Computed values

When SrAg2MnV2O8(10-2) surface (#15) (top layer O, then O, O and V, from the bulk band edges) is calculated with r2SCAN+U, the surface ionization potential is 5.9 eV.

We ran HSE on the (10-1) surface of C22H34Co2N2O20 (P-1) (ending in H over CO and O, from the bulk band edges) and found that its surface ionization potential is 6.4 eV.

When Pd3P4S2(100) surface (#61) is calculated with r2SCAN+rVV10, the surface ionization potential is 5.8 eV.

When CsN3O4(010) surface (#29) (top layer O, then O and O, from the bulk band edges) is calculated with HSE, the surface ionization potential is 7.9 eV.

We ran r²SCAN on wurtzite BP(10-10) surface (top layer BP, then BP, from the bulk band edges) and found that its surface ionization potential is 4.9 eV.

When the (100) surface of MnOF2 (P21/c) (ending in F over Mn, from the bulk band edges) is calculated with HSE, the surface ionization potential is 6.7 eV.

When the (100) surface of Mg6GeO8 (Fm-3m) (ending in O over Mg4O2, from the bulk band edges) is calculated with HSE, the surface ionization potential is 6.7 eV.

When Cu3VSeS3(02-21) surface (#160) (top layer 3 Cu, then S, from the bulk band edges) is calculated with HSE, the surface ionization potential is 6.7 eV.

When the (100) surface of La2SnSe5 (Pbam) (8.1 Å film) is calculated with HISS+SOC (remark: doubtful: this k-mesh is coarse for a metal), the surface ionization potential is 6.5 eV.

When Sr3Ga4O9(010) surface (#2) (top layer Sr, then O, from the bulk band edges) is calculated with HSE, the surface ionization potential is 5.7 eV.

When beta-Cu3V2O8(001) surface (top layer O (out of VO), then O, V (out of VO) and Cu, from the bulk band edges) is calculated with r²SCAN, the surface ionization potential is 8.0 eV.

When LiBeAs(101) surface (#129) (top layer Li, then Be, from the bulk band edges) is calculated with r²SCAN, the surface ionization potential is 3.5 eV.

We ran r²SCAN on BaLa2CoS5(101) surface (#140) (top layer a half-occupied layer of S, then La, from the bulk band edges) and found that its surface ionization potential is 5.5 eV.

When Ho3O4Cl(110) surface (#63) is calculated with r2SCAN+rVV10 (remark: 4f levels left out), the surface ionization potential is 6.2 eV.

When the (110) surface of BaSiAs2 (I-42d) is calculated with r2SCAN+rVV10, the surface ionization potential is 4.0 eV.

We ran HSE on the (10-11) surface of SrMn2Sb2 (P-3m1) (ending in Mn over Sb, from the bulk band edges) and found that its surface ionization potential is 3.8 eV.

We ran r²SCAN on SnGeF6(100) surface (#225) (top layer F, then SnGeF4, from the bulk band edges) and found that its surface ionization potential is 8.1 eV.

When Bi3NbO7(110) surface (#2) (top layer a half-occupied layer of Bi, then 2 O, from the bulk band edges) is calculated with r²SCAN, the surface ionization potential is 4.7 eV.

We ran HSE on CuAu-ordered Ga2AsP(100) surface (top layer GaAs, then GaP, from the bulk band edges) and found that its surface ionization potential is 5.5 eV.

When BaAl2Te4(210) surface (#125) (top layer BaTe (out of BaAl2Te2), then Te, Al2Te (out of BaAl2Te2) and Te, from the bulk band edges) is calculated with HSE, the surface ionization potential is 4.7 eV.

We ran r2SCAN+U on double perovskite NiMnIn2O6(112) surface and found that its surface ionization potential is 6.3 eV.

When B6P(10-11) surface (#166) (top layer P, then B, from the bulk band edges) is calculated with HSE, the surface ionization potential is 7.1 eV.

We ran HSE on ScVO2(SeO3)2(010) surface (#14) (top layer O, then Sc, from the bulk band edges) and found that its surface ionization potential is 7.6 eV.